amorphous SnO2–Ga2O3–In2O3–ZnO (71.8 mol% SnO2, 10.6 mol% Ga2O3, 7.1 mol% In2O3, 10.6 mol% ZnO)
functional: r²SCAN+rVV10
remark: a learned potential made the glass
average Ga Born effective charge Z*: 3.11 e
average In Born effective charge Z*: 3.38 e
average O Born effective charge Z*: -2.07 e
average Sn Born effective charge Z*: 4.07 e
average Zn Born effective charge Z*: 2.25 e

MgAcSiBr in R-3m, #166
functional: rVV10
min. optical phonon freq. at Γ (imag. as negative): 36.53 cm⁻¹

Sn4Bi3 in R-3m
functional: r²SCAN+rVV10
number of 6p electrons per bismuth atom in filled states: 3.2
mean energy of the filled bismuth 6p states measured from the Fermi level: -2.79 eV

NbV2Ga2 in C2/m, #12
functional: r2SCAN
DOS(EF): 0.48 per eV per atom

C38H22Br2N2O6Zn in P-1, #2
functional: r²SCAN+rVV10 shifted to the HSE06 gap
refractive index at 589 nm for light polarized at 28° to a: 1.69
refractive index at 589 nm at 26° to the c axis: 2.19
index of refraction at 589 nm along a principal axis tilted 24° from b: 2.70

Al2S3 in R-3c
functional: HSE06
cell volume per atom: 17.1 Å3/atom

La2Pd6Al, thin (10-10)-oriented layer, about 10 Å thick (on the ordered crystal's own axes)
functional: PBEsol
N(E) within ~0.2 eV of EF: 0.435 states/eV per atom

anti-CdCl2-type Cs2O in R-3m, #166, Cs monovacancy
functional: r²SCAN+rVV10 with HSE06 band edges
(0/+) CTL above the VBM: 0.68 eV
(0/+) CTL below the CBM: 1.58 eV
(-/0) CTL above the VBM: 0.78 eV
(-/0) CTL below the CBM: 1.49 eV

Mg3Ru2CuSn3 in P-62m, #189
functional: r2SCAN
mean atoms-in-molecules (AIM) charge on Mg: 1.57 e
mean atoms-in-molecules (AIM) charge on Ru: -1.21 e
mean atoms-in-molecules (AIM) charge on Cu: -1.55 e
mean atoms-in-molecules (AIM) charge on Sn: -0.25 e

Na4MnTeO6 in C2, #5
functional: r²SCAN+U
mean atoms-in-molecules (AIM) charge on Na: 0.87 e
mean atoms-in-molecules (AIM) charge on Mn: 1.50 e
mean atoms-in-molecules (AIM) charge on Te: 3.31 e
mean atoms-in-molecules (AIM) charge on O: -1.38 e

C10H8ClN3O2 in P-1, #2
functional: r²SCAN+rVV10
number of 2p electrons per nitrogen atom in filled states: 3.2
VBM-referenced center of mass of the occupied N 2p partial DOS: -5.20 eV
number of 3p electrons per chlorine atom in filled states: 5.1
VBM-referenced center of mass of the occupied Cl 3p partial DOS: -3.64 eV

SrMgO4 in C2, #5, +0.5% biaxial strain in the (100) plane
functional: HSE06+BSE
binding energy Eb of the lowest-energy direct exciton: 2.278 eV
E_opt (first bright exciton): 4.698 eV
strong-absorption onset (α = 10 μm⁻¹): 4.607 eV
589 nm reflectivity: 9.028 %
RI at 589 nm: 1.859